Computed values

We ran r²SCAN, from the optical spectrum on Sr<sub>4</sub>TiNb<sub>3</sub>O<sub>12</sub> (space group P4/mmm) and found that its free-carrier plasma frequency ω<sub>p</sub> is 4.07 eV.